Crystal & Symmetry & System & Method & ε(0) \\
\hline
La₂CoCrO₆ & R3̄, No. 148 & - & r²SCAN+U and HSE06 & 23 \\
Na5NpO6 & C2/m & +2.25% biaxial strain in the (100) plane, other dimensions held & DFT (PBEsol) & 15 \\
CaCl4 & P-1 & - & r2SCAN meta-GGA & 9 \\
skutterudite Ge₃Ir₂S₃ & - & - & r2SCAN meta-GGA & 17 \\
Ca₆Sn₂NF & Fm3̄m, No. 225 & - & r2SCAN meta-GGA & 28 \\
Ca₂ZnO₂Br₂ & C2/m, No. 12 & - & DFT (PBEsol) & 15 \\
ErScS₃ & Pnma, No. 62 & - & r2SCAN meta-GGA & 20 \\
KHI₂ & I4/mcm, No. 140 & -1.5% isotropic strain within the (001) plane & r2SCAN meta-GGA & 9 \\
YNbO₄ & Cmcm, No. 63 & - & r²SCAN+D3(BJ) & 10 \\
ScAsO₃ & R3m, No. 160 & - & DFT-LDA & 10 \\
PdGeS & Pca2₁, No. 29 & - & r2SCAN meta-GGA & 29 \\
CuZn₂AlS₄ & I4̄2m, No. 121 & - & r2SCAN meta-GGA & 8 \\